Task: estimate the r2SCAN+rVV10 result for monoclinic Au2KNaO4 [C2/m].
Answer: heat of formation -0.9 eV atom⁻¹

Q: What does r2SCAN, for the best-conducting or the mean polarisation give for tetragonal HgInMg [I4mm] (wavelength: 260, thickness: 10)?
A: The lowest plasmon energy (best-conducting or mean polarization) is 10.26 eV.

Q: What does r²SCAN give for rhombohedral FeRe3Zr2 [R-3m]?
A: The volume is 17 Å³/atom.

Q: What does PET-MAD-S 1.6 (machine-learned potential) give for a two-dimensional structure of CdSe?
A: The lowest zone-centre optic mode frequency (negative when imaginary) is 33.17 cm-1.

Task: estimate the r²SCAN result for trigonal Al5BN6 [P3m1] (pressurized to 10 GPa).
Answer: direction-averaged hole mass mh (harmonic mean) 0.864 m₀

Task: estimate the r2SCAN+rVV10 result for Li2EuBe2Ge2 [R-3m].
Answer: ρ 4.73 g/cm^3, signed distance to the hull of all other phases (positive above) 20 meV/atom, E_coh 3.50 eV atom⁻¹ and DOS at EF 0.40 per eV per atom

Task: estimate the r²SCAN result for cubic CoFeMnNi [F-43m].
Answer: signed distance to the hull of all other phases (positive above) 60 meV/atom and DOS at EF 0.55 per eV per atom

Q: What does rev-vdW-DF2 give for alpha-AgF2 [Pbca]?
A: The DOS within ~0.4 eV of EF is 0.573 states/eV per atom.

Q: What does HSE give for Pb2ZnF6 [P-3m1]?
A: The calculated smallest direct gap is 5.82 eV, the ρ is 8.07 g/cm^3 and the signed distance to the hull of all other phases (positive above) is 82 meV/atom.

Task: estimate the GGA-PBEsol result for tetragonal CdHgSe2 [P-4m2] (remark: without LO-TO splitting).
Answer: ω_max(Γ) 181 cm-1

Q: What does r²SCAN give for Pb2Fe5O9 [P-3m1]?
A: The ρ is 6.15 g/cm^3, the signed distance to the hull of all other phases (positive above) is 70 meV/atom, the E_coh is 4.89 eV atom⁻¹ and the DOS at EF is 0.52 per eV per atom.

Q: What does GGA-PBEsol give for trigonal AlIn2Sb3 [P3m1] (remark: doubtful: the gap is so narrow that the bands may be crossed or inverted)?
A: The calculated energy band gap is 0.1 eV.

Task: estimate the GGA-PBE result for In_Sn in zinc-blende GeSn (6.25% In substitution).
Answer: DOS within ~0.4 eV of EF 0.115 states/eV per atom

Task: estimate the WC result for monoclinic CoNi3Sn4 [P2/m].
Answer: calculated energy band gap 0.0 eV

Task: estimate the r2SCAN+U result for rhombohedral Fe3Li3MoO8 [R-3m].
Answer: calculated energy band gap 0.8 eV

Q: What does r2SCAN+rVV10 give for monoclinic HfSe3Tl2 [P21/m]?
A: The heat of formation is -1.0 eV atom⁻¹.